Computed values

Q: What does PBEsol+DMFT give for NbHf3CN3 (space group P3m1)?
A: The electronic specific heat coefficient Cel/T is 4.680 mJ/(mol K²).

Q: What does PBEsol+DMFT give for PtPd2 (space group P-1)?
A: The electronic specific heat coefficient Cel/T is 12.243 mJ/(mol K²).

Q: What does PBEsol+DMFT give for NiIrSr (space group Imma)?
A: The electronic specific heat coefficient Cel/T is 7.539 mJ/(mol K²).

Task: estimate the PBEsol+DMFT result for Al2CuPt2Ru (space group P-4m2).
Answer: electronic specific heat coefficient Cel/T 9.606 mJ/(mol K²)

Task: estimate the PBEsol+DMFT result for CoIrTi4 (space group P4/mmm) (+1.2% [100]/[001] shear strain).
Answer: electronic specific heat coefficient Cel/T 10.518 mJ/(mol K²)

Q: What does PBEsol+DMFT give for Ti2AlCN2 (space group I4mm) (at 8 GPa)?
A: The electronic specific heat coefficient Cel/T is 3.828 mJ/(mol K²).

Task: estimate the PBEsol+DMFT result for a (100) film of Ir8Rh (about 8 Å thick ({110} on the underlying cubic axes), with Co for the outermost Ir).
Answer: electronic specific heat coefficient Cel/T 91.35 mJ/(mol K²)

Q: What does PBEsol+DMFT give for NiRuY2 (space group P4/mmm)?
A: The electronic specific heat coefficient Cel/T is 4.492 mJ/(mol K²).